First-principles data

With r2SCAN, we obtain for orthorhombic Cs4O10Pu3 (space group Amm2, No. 38) a calculated min. direct gap of 0.34 eV and a calculated band gap with SOC of 0.13 eV.

With r2SCAN, we obtain for monoclinic CdGeO5Pb (space group C2/c, No. 15) a calculated min. direct gap of 1.32 eV and a calculated band gap with SOC of 1.33 eV.

With HSE06, we obtain for trigonal CsF6SiTl (space group P312, No. 149) a calculated min. direct gap of 6.01 eV, a calculated band gap with SOC of 5.54 eV and a calculated min. direct gap (incl. SOC) of 5.78 eV.

With HSE06, we obtain for orthorhombic F6PbZr (space group Cmme, No. 67) a calculated min. direct gap of 6.57 eV.

With HSE06, we obtain for tetragonal As2O5 a calculated min. direct gap of 3.69 eV and a calculated band gap with SOC of 3.69 eV.

Calculations on monoclinic AsRuTe (space group P21/c, No. 14) with HSE06 yield a calculated min. direct gap of 1.15 eV, a calculated band gap with SOC of 0.73 eV and a calculated min. direct gap (incl. SOC) of 1.14 eV.

Calculations on Na3CePu3S8 (space group R-3m) with HSE06 yield a calculated min. direct gap of 1.38 eV.

With HSE06, we obtain for triclinic CsSe3SiTl (space group P-1, No. 2) a calculated min. direct gap of 2.88 eV, a calculated band gap with SOC of 2.56 eV and a calculated min. direct gap (incl. SOC) of 2.75 eV.

Calculations on monoclinic CaHfO5Si (space group C2/c, No. 15) with r2SCAN yield a calculated min. direct gap of 5.60 eV and a calculated band gap with SOC of 5.56 eV.

Calculations on monazite-type CaO4S with HSE06 yield a calculated min. direct gap of 8.49 eV.

Calculations on tetragonal Mg3N4SiSr (space group I41/a, No. 88) with r2SCAN0 yield a calculated min. direct gap of 5.33 eV.

Calculations on cubic CuNa2SbTe3 (space group P213, No. 198) with HSE06 yield a calculated min. direct gap of 1.56 eV.

With r2SCAN, we obtain for K2TaF7 (space group P21/c) a calculated min. direct gap of 6.39 eV and a calculated band gap with SOC of 6.30 eV.

With HSE06, we obtain for triclinic Mg4N4Zr (space group P-1, No. 2) a calculated min. direct gap of 2.55 eV.

Calculations on HfO4Zr (space group Cmmm, No. 65) with r2SCAN yield a calculated min. direct gap of 4.20 eV and a calculated band gap with SOC of 4.20 eV.

With HSE06, we obtain for LaN (space group F-43m) a calculated min. direct gap of 3.21 eV, a calculated band gap with SOC of 2.08 eV, a ρ of 5.81 g/cm3 and a formation energy with respect to competing phases of 77 meV per atom. Measurements on LaN (cubic, Fm-3m) find a density of 6.9 g/cm³ (theoretical).

With HSE06, we obtain for rhombohedral Cl6Na2RbU (space group R3, No. 146) a calculated min. direct gap of 3.21 eV.

Calculations on trigonal F6PdRu (space group P-31c, No. 163) with HSE06 yield a calculated min. direct gap of 2.34 eV.

With HSEsol, we obtain for chalcopyrite AgInS2 (space group I-42d) a calculated min. direct gap of 1.40 eV, a calculated band gap with SOC of 1.40 eV, a ρ of 4.99 g/cm3 and a formation energy with respect to competing phases of -49 meV per atom. Experimentally, it has a band gap of 1.87 eV (chalcopyrite, 300 K), a band gap of 1.9 eV (chalcopyrite, direct, at unspecified low temperature, electroreflectance) and a density of 5 g/cm³ (chalcopyrite, low-temperature form).

Calculations on full-Heusler Ru2SiTi with r2SCAN0 yield a calculated min. direct gap of 2.06 eV.

Calculations on triclinic C11H13NO3S (space group P-1, No. 2) with HSE06 yield a calculated min. direct gap of 3.59 eV and a calculated band gap with SOC of 3.59 eV.

With r2SCAN+rVV10, we obtain for orthorhombic CsHfNaS3 (space group Cmcm, No. 63) a calculated min. direct gap of 2.38 eV and a calculated band gap with SOC of 2.32 eV.

With HSE06, we obtain for monoclinic Ag2F6Y (space group C2/m, No. 12) a calculated min. direct gap of 0.89 eV.

Calculations on rhombohedral F6Na3Tl (space group R3, No. 146) with HSE06 yield a calculated min. direct gap of 5.50 eV.